## Ca₆Al₂Bi (Immm)
DFT-r2SCAN results
Al 3p orbital occupancy per atom: 3.3
aluminum 3p band centre (filled states only, Fermi level at zero): -1.35 eV
Bi 6s orbital occupancy per atom: 1.9
bismuth 6s band centre (filled states only, Fermi level at zero): -10.90 eV
Bi 6p orbital occupancy per atom: 4.7
bismuth 6p band centre (filled states only, Fermi level at zero): -2.37 eV

## BaN₄ (P1̄)
DFT-r2SCAN results
Ba 5d partial density of states at the Fermi level per eV per Ba atom: 0.29
N 2p partial density of states at the Fermi level per eV per N atom: 0.46

## Ti₂MnFe₃ (P6₃/mmc)
DFT-r2SCAN results
λ at the reflectance dip: 400 nm
dip reflectivity R_dip: 52 %

## NaSbTe2 (R3m)
PET-MAD-S 1.6 (machine-learned potential) results
lowest optical phonon frequency at Γ (imaginary shown as negative): 59.56 cm⁻¹

## Ca₄IrBi (C2/c)
DFT-r2SCAN results
resistivity–mean free path product along the worst axis: 71.5 ×10⁻¹⁶ Ω m²

## Sr3LaCd4 (P4/mmm)
DFT-r2SCAN results
density of electronic states at ε_F: 0.69 per eV per atom

## C₁₄H₂₃NO₂ (P1̄)
r2SCAN+rVV10 shifted to the HSE06 gap results
refractive index at 589 nm at 53° to the c axis: 1.63
refractive index at 589 nm at 39° to the c axis: 1.66
refractive index at 589 nm for light polarized at 33° to b: 1.71

## L21 Ru₂FeSi
DFT-r2SCAN results
formation energy from the elements: -0.46 eV per atom

## Ba₂YLuAu₂Te₆ (C2/m)
DFT-HSE06 results
calculated min. direct gap: 1.426 eV

## KCaMoCl6 (P-31c)
r2SCAN+U+rVV10 results
electron DOS mass m_de: 16 mₑ
effective density of states at the conduction band edge at room temperature: 1.6e+21 cm^-3
energy of the next same-spin conduction band above the lowest conduction band: 0.00 eV
energy separation to the opposite-spin conduction band minimum: 0.39 eV
hole effective mass m_p*: 5.8 mₑ
hole density-of-states effective mass: 9.1 mₑ

## HfZrO₄ (Pc), La(Zr)–W(Hf) complex, an ordered alloy
DFT-r2SCAN results
remark: some electrons of La_Zr–W_Hf(-4) may be the host's own
E(−4/−3) - E_VBM: 4.34 eV

## C₁₂H₁₄CoF₂N₂O₈ (C2/m)
r2SCAN+rVV10 results
incompressibility: 23 GPa

## Ag₂SnTeS₂ (Imm2), F(Te) center
r2SCAN+rVV10 with HSE06 band edges results
E(0/+1) - E_VBM: 0.44 eV
E_CBM - E(0/+1): 0.49 eV
E(−1/0) - E_VBM: 0.55 eV
E_CBM - E(−1/0): 0.39 eV

## Sr₃Mg₂Cu₂As₄ (P3̄m1), Pm(Sr) center, site 1a at 0 0 0, in the growth that favours it most
r2SCAN with HSE06 band edges results
formation energy at the VBM for charge state +1: 0.50 eV
formation energy at the VBM for charge state 0: 1.16 eV
formation energy at the VBM for charge state -1: 2.09 eV

## LaNb₂O₆ (C2/m)
DFT-r2SCAN results
incompressibility: 134 GPa

## Nb₃Cu₃C (Fd3̄m)
DFT-r2SCAN results
Nb–C nearest-neighbor distance: 2.15 Å
shortest Cu–Cu bond length: 2.48 Å

## CaLa₂Sc (P4/mmm)
DFT-r2SCAN results
first (lowest) plasmon energy: 9.87 eV
plasmonic quality factor −ε_1/ε_2 at 633 nm: 0.45
solar absorptivity of the opaque material: 39 %
luminous transmittance T_lum for a 10 nm thin film: 29 %
hyperbolic bandwidth: 0.00 eV

## GaZr2Te4 (C2/m)
r2SCAN+rVV10 results
interband imaginary permittivity ε″ at 0.5 eV: 7.2
interband imaginary permittivity ε″ at 0.75 eV: 4.5
interband imaginary permittivity ε″ at 1 eV: 8.7
interband imaginary permittivity ε″ at 1.25 eV: 14
interband imaginary permittivity ε″ at 1.5 eV: 15
interband imaginary permittivity ε″ at 2 eV: 6.6

## CsRb₃Se₂ (Pmc2₁)
r2SCAN+rVV10 results
Cs-projected mean phonon frequency: 52 cm⁻¹
Rb-projected mean phonon frequency: 71 cm⁻¹
Se-projected mean phonon frequency: 90 cm⁻¹

## beta-Y₂NCl₃
DFT-r2SCAN results
Frohlich constant for electrons: 3.39
electron-polaron binding energy E_b: 154 meV
electron polaron effective mass: 3.6 mₑ
mean polar LO phonon energy: 43 meV

## Na4Yb2SiP4 (Cc)
DFT-r2SCAN results
avg. Bader vol. (Na): 10.5 Å3
avg. Bader vol. (Yb): 17.6 Å3
avg. Bader vol. (Si): 9.4 Å3
avg. Bader vol. (P): 39.4 Å3

## LiCaPb (P6̄m2)
DFT-r2SCAN results
incompressibility: 33 GPa

## TlYZnS₃ (Cmcm)
DFT-r2SCAN results
c-axis hole mass m_h,c: 0.69 mₑ
a-axis hole mass m_h,a: 0.91 mₑ
hole effective mass along b: 1.8 mₑ

## LaAcAs₂ (R3̄m)
r2SCAN+rVV10 results
mean atomic volume: 31.2 A^3/atom